Simulation summary

orthorhombic Nb₂Ge in Fddd | a learned potential, harmonic, on a structure that the potential relaxed and DFT didn't | ω_upper/ω_lower of the lowest phonon gap (MLIP, 1 if none) 1 | zero-point energy from a machine-learned potential 34.6 meV per atom | vibrational entropy at 298 K from a machine-learning potential 91.2 J/(mol K)
trigonal IrFeBr₆ in P3̄1c | r2SCAN+U+rVV10 | Cv (T = 50 K) 76.8 J/(mol K) | Cv (T = 100 K) 142.4 J/(mol K) | Cv (T = 200 K) 181.6 J/(mol K) | Cv (T = 298 K) 191.2 J/(mol K) | Cv (T = 600 K) 197.6 J/(mol K) | Cv (T = 1000 K) 198.4 J/(mol K)